DFT results

Q: What does DFT-r2SCAN give for Ag2AlO2 (space group R-3m)?
A: The unit-cell volume (hexagonal axes) is 175.7 Å³, the number of atoms in the cell is 15 and the volume per atom is 11.71 Å³.

Q: What does vdW-DF2 give for Nd3Ni13B2 (space group P6/mmm)?
A: The unit-cell volume (Z = 1) is 259.7 Å³.

Q: What does DFT-PBEsol give for the calcium oxide CaO2 (space group Immm, orthorhombic)?
A: The unit-cell volume (Z = 2) is 74.95 Å³.

Task: estimate the SevenNet-0 (machine-learned potential) result for O4 Sb1 Ta1 (space group I-4m2, tetragonal).
Answer: unit-cell volume 186.2 Å³ and number of formula units Z 2

Q: What does HSE06+D3 give for Cd1 Ga1 Sb1 Te1 (space group Pmn21, orthorhombic)?
A: The unit-cell volume (Z = 2) is 242.5 Å³.

Q: What does DFT (LDA) give for the sodium calcium nitride NaCa2N (space group P63/mmc, hexagonal)?
A: The unit-cell volume is 197.6 Å³ and the number of atoms in the cell is 8.

Q: What does DFT-PBE give for Ge1 O4 Zr1 (space group I-4m2, tetragonal)?
A: The unit-cell volume is 153.8 Å³, the number of formula units Z is 2 and the volume per atom is 12.82 Å³.

Task: estimate the DFT-PBEsol result for the tantalum niobium nitride Ta2Nb3N5 (space group Immm, orthorhombic).
Answer: unit-cell volume (20 atoms) 210.6 Å³

Task: estimate the r2SCAN+rVV10 result for the calcium indium antimonide Ca5InSb2 (space group I4/mcm, tetragonal).
Answer: unit-cell volume 955.8 Å³ and number of atoms in the cell 32

Q: What does optB86b-vdW give for TiWCu2 intermetallic (space group Pmm2, orthorhombic)?
A: The unit-cell volume is 56.12 Å³ and the number of formula units Z is 1.

Task: estimate the DFT-r2SCAN result for MgTi2Pt2 intermetallic (space group P4/mbm, tetragonal).
Answer: unit-cell volume 168.6 Å³ and number of formula units Z 2

Q: What does RPBE give for NiS (space group P42/m)?
A: The unit-cell volume is 240.5 Å³ and the number of atoms in the cell is 16.

Task: estimate the vdW-DF3-opt2 result for the titanium niobium sulfide TiNb3S8 (space group C2/m, monoclinic).
Answer: unit-cell volume (24 atoms) 452.5 Å³ and volume per atom 18.85 Å³

Q: What does DFT-r2SCAN give for NaMn3Fe2S6 (space group C2)?
A: The unit-cell volume (24 atoms) is 510.5 Å³.

Q: What does DFT-HSE06 give for K2 Rh2 S3 Se1 (space group Cm, monoclinic)?
A: The unit-cell volume is 332.4 Å³ and the number of atoms in the cell is 16.

Task: estimate the DFT-r2SCAN result for Rh2ZnAl intermetallic (space group Fm-3m, cubic).
Answer: unit-cell volume (16 atoms) 211.3 Å³ and volume per atom 13.21 Å³

Q: What does DFT-r2SCAN give for the silver niobium oxide Ag3NbO4 (space group P-1, triclinic)?
A: The unit-cell volume (Z = 4) is 460.8 Å³ and the volume per atom is 14.40 Å³.

Q: What does DFT-PBEsol give for Bi1 Si1 Ta1 (space group P4/nmm, tetragonal)?
A: The unit-cell volume is 115.0 Å³ and the number of atoms in the cell is 6.

Task: estimate the DFT-r2SCAN result for Y3Pd4 intermetallic (space group R-3, rhombohedral).
Answer: unit-cell volume (hexagonal axes) 864.5 Å³ and number of atoms in the cell 42

Task: estimate the rVV10 result for NbCd3 intermetallic (space group Pm-3m, cubic).
Answer: unit-cell volume 80.13 Å³ and number of formula units Z 1

Q: What does DFT-PBE give for the zirconium tin oxide ZrSn3O8 (space group P2, monoclinic)?
A: The unit-cell volume is 149.4 Å³, the number of atoms in the cell is 12 and the volume per atom is 12.45 Å³.

Q: What does PET-OMAD-S (machine-learned potential) give for Hf3TiH8 (space group I4/mmm)?
A: The unit-cell volume is 195.2 Å³ and the number of formula units Z is 2.

Q: What does BLYP give for Br1 Cl5 Cr1 Cs2 K1 (space group I4mm, tetragonal)?
A: The unit-cell volume is 662.7 Å³, the number of atoms in the cell is 20 and the volume per atom is 33.13 Å³.

Task: estimate the DFT (LDA) result for Li2PdAu intermetallic (space group Fm-3m, cubic).
Answer: unit-cell volume (16 atoms) 206.4 Å³